DFT results

Ba2AuTlO4 (P4/mmm, no. 123) by DFT (PBEsol) → cell volume (8 atoms) 155.3 Å³, volume per atom 19.42 Å³
RbBF4 (I41/amd, no. 141) by r2SCAN meta-GGA → conventional cell volume (Z = 4) 355.0 Å³
monoclinic NaOH (P21/m, no. 11) by RPBE (remark: doubtful: it relaxed to a cell whose proportions differ from the given one's by over 8%) → unit cell volume (Z = 2) 74.93 Å³
GeSiC2 (P-6m2) by PBE+D3(BJ) → unit-cell volume 57.88 Å³, number of formula units Z 1, volume per atom 14.47 Å³
VWSe2Te2 (P3m1, no. 156) by r2SCAN+rVV10 → cell volume V (Z = 1) 138.4 Å³
AlScGe2O7 (C2, no. 5) by MACE-MPA-0+D3(BJ) (machine-learned potential) → conventional cell volume (Z = 2) 253.1 Å³
Nb2WAl3 (R-3m, no. 166) by optB86b-vdW → cell volume V (hexagonal axes) 292.2 Å³, number of atoms in the cell 18, volume per atom 16.23 Å³
14H-SiC by DFT (PBE) → unit-cell volume 297.6 Å³, number of formula units Z 14
FeSe (P4/nmm, no. 129) by rev-vdW-DF2 (remark: not the ground state; doubtful) → cell volume V 72.73 Å³, number of formula units Z 2
RbAgC2 (P42/mmc) by DFT-LDA (remark: doubtful: it relaxed to a cell whose proportions differ from the given one's by over 8%) → unit-cell volume (8 atoms) 193.4 Å³
K2SrZn2Se4 (C2/m, no. 12) by SevenNet-0+D3(BJ) (machine-learned potential) → unit cell volume (Z = 2) 492.6 Å³
Pb5C2Ge2Sn (R3m, no. 160) by vdW-DF3-opt1 → cell volume V (hexagonal axes) 755.5 Å³, number of formula units Z 3
Ga2AlPAs2 (I-4m2, no. 119) by DFT (PBEsol) → volume of the conventional unit cell (12 atoms) 262.6 Å³, volume per atom 21.88 Å³
TiPtAl5 (P4/mmm, no. 123) by SevenNet-0 (machine-learned potential) → cell volume 115.9 Å³, number of atoms in the cell 7
MnP-type NiGe by PET-OMat-S (machine-learned potential) → unit-cell volume (8 atoms) 109.1 Å³, volume per atom 13.64 Å³
LuScTa2O8 (C2, no. 5) by r2SCAN meta-GGA → unit cell volume 275.8 Å³, number of atoms in the cell 24
Cd2HgTe3 (P3m1, no. 156) by Stillinger-Weber (force field) → volume of the conventional unit cell 203.3 Å³, number of atoms in the cell 6
Rh2CoAl (Fm-3m, no. 225) by r2SCAN meta-GGA → unit cell volume (16 atoms) 207.8 Å³
AgPtCuAl (Pmmm) by rev-vdW-DF2 → cell volume V (Z = 1) 58.14 Å³, volume per atom 14.53 Å³
VSe (P63/mmc, no. 194) by SevenNet-0 (machine-learned potential) (remark: not the ground state) → unit cell volume (4 atoms) 70.64 Å³
PbTl2Se2O8 (R-3m, no. 166) by SevenNet-l3i5 (machine-learned potential) → conventional cell volume (hexagonal axes, 39 atoms) 690.0 Å³
Sb4S2Se3Te (Pm) by r2SCAN+D3(BJ) → unit cell volume (10 atoms) 274.7 Å³
body-centered cubic Nb by CHGNet 0.3.0 (machine-learned potential) → cell volume V (2 atoms) 36.93 Å³
B2 TiAl (Pm-3m, no. 221) by DFT (PBEsol) → volume of the unit cell 31.43 Å³, number of atoms in the cell 2